DFT results

Formula  Space group  Theory  ΔE$_f$ [eV per atom]
Pr2ZnGe4  Pnma  DFT (r2SCAN)  -0.65